First-principles data

formula & symmetry & method & result \\
\hline
Hf6ScInN2 & Amm2 & PET-OMAD-S (machine-learned potential) & modulus of rigidity (Hill average) 63.47 GPa; Young's modulus (Voigt–Reuss–Hill average) 161.8 GPa; ω$_{max}$(Γ) of the simulation cell 545.8 cm^-1; alloy formation enthalpy from the Cmcm parent compounds Hf$_{3}$InN and Hf$_{3}$ScN 6.042 meV per atom; Poisson's ratio (Voigt–Reuss–Hill average) 0.275; polycrystalline longitudinal elastic wave velocity v$_{l}$ 4.156 km/s \\
MgAl$_{2}$ & I4$_{1}$/amd, tetragonal & r2SCAN & stiffness matrix element C$_{11}$ 104 GPa; stiffness matrix element C$_{12}$ 53.5 GPa; stiffness matrix element C$_{13}$ 49.0 GPa; stiffness matrix element C$_{33}$ 98.5 GPa; stiffness matrix element C$_{44}$ 36.3 GPa; stiffness matrix element C$_{66}$ 42.7 GPa \\